With r²SCAN+rVV10, we obtain for BeGaSiP3 (P2221, orthorhombic) a net magnetic moment of 0.00 μB per formula unit.
With r²SCAN+rVV10, we obtain for BaCdF4 (I41/amd, tetragonal) a total moment μ_tot of 0.00 μB per formula unit.
With PBE, we obtain for 1T-VSe2 (P-3m1) a total magnetic moment of 0.79 μB per formula unit.
Calculations on TiCu3Al2 (P-3m1, trigonal) with r²SCAN yield a total magnetic moment of 0.00 μB/formula unit.
Calculations on Mn3CoRu5Bi3 (Imm2, orthorhombic) with r²SCAN (remark: another spin order may be lower) yield a total spin moment of 13.40 μB per formula unit.
Calculations on Ca2AgReO6 (P21/c) with r²SCAN yield a total spin moment of 0.00 μB per formula unit.
With HSE06, we obtain for calcium azide (Fddd, orthorhombic) a net moment of 0.00 μB/formula unit.
With HISS, we obtain for SrCrSi4O10 (P4/ncc) (remark: other calculations of this phase find no net moment) a net magnetic moment of 4.0 μB per formula unit.
With r²SCAN, we obtain for LiTh2AlSi2 (P-6m2, hexagonal) a magnetic moment of 0.00 μB/formula unit.
Calculations on K3Sc4Te8 (R-3m, rhombohedral) with r²SCAN+rVV10 yield a magnetic moment of 0.00 μB/formula unit.
With LDA, we obtain for CrHfF6 (Fm-3m) (remark: another spin order may be lower) a magnetic moment per formula unit of 4.0 μB.
Calculations on MoPtCo6 (P4/mmm) with PBEsol (remark: doubtful; another spin order may be lower) yield a total moment μ_tot of 6.20 μB per formula unit.
Calculations on Eu2O2Br (C2/m, monoclinic) with PBE yield a total magnetic moment of 13.0 μB per formula unit.
Calculations on FeRhAl2 (I4/mmm) with r²SCAN yield a total magnetic moment per formula unit of 0.00 Bohr magnetons.
With PBE, we obtain for Mg2TaN3 (Cc, monoclinic) a net moment of 0.00 μB/formula unit.
With r²SCAN, we obtain for Ni7PdSi8 (P-1, triclinic) a net moment of 0.00 μB/formula unit.